Crystal & Space group & Functional & Result \\
\hline
B$_{18}$F$_{2}$Li$_{7}$V$_{8}$ & P$\bar{3}$m1 & r2SCAN meta-GGA & cell volume 329.0 Å³; number of atoms in the cell 35; volume per atom 9.400 Å³ \\
CoFeIn & I4mm & DFT (PBEsol) & cell volume (6 atoms) 82.77 Å³ \\
Y6As2Sb3Bi & C2/m & MACE-MPA-0 (machine-learned potential) & cell volume (Z = 2) 685.6 Å³ \\
skutterudite As$_{3}$Ir & - & B3LYP & cell volume (Z = 8) 640.0 Å³ \\
Se$_{2}$Si & P6$_{2}$22 & PBE+D3(BJ) & cell volume 287.2 Å³; number of formula units Z 3 \\
CaMo$_{6}$Se$_{8}$ & R$\bar{3}$ & r2SCAN+rVV10 & cell volume (hexagonal axes) 932.0 Å³; number of formula units Z 3; volume per atom 20.71 Å³ \\
triclinic FeVO4 & P-1 & r2SCAN+U+rVV10 & cell volume 462.2 Å³; number of atoms in the cell 36; volume per atom 12.84 Å³ \\
CCaO$_{3}$ & P1 & r2SCAN meta-GGA & cell volume 118.5 Å³; number of atoms in the cell 10; volume per atom 11.85 Å³ \\